Calculated properties

r2SCAN+U predicts that Li3MoF6 (space group P21/c) (remark: the magnetic order is undecided) has a total magnetic moment of 3.0 μB per formula unit.

GGA-PBE predicts that YNaS₂ (space group R3̄m) has a magnetic moment per formula unit of 0.00 μB.

r2SCAN+U gives V₅P₆O₂₂ (space group P2₁/c) a net moment per formula unit of 3.00 μB.

PBE+U predicts that Ga₃Gd₅B (space group P6₃/mcm) (remark: another spin order may be lower) has a total spin moment of 37.37 μB per formula unit.